Calculated properties

According to r2SCAN+U, TiNaRb2F6 (space group Immm) has a distance to the convex hull of 0.0 meV/atom and a calculated density of 3.84 g cm⁻³.

At the r2SCAN+rVV10 level, MgBr2 (space group P-3m1) shows a distance to the convex hull of 0.0 meV/atom, an atomization energy per atom of 3.30 eV/atom and a calculated density of 3.85 g cm⁻³. Measurements on it find a cohesive energy of 214 kcal/mol (298 K) and a density of 3720 kg/m³ (298 K).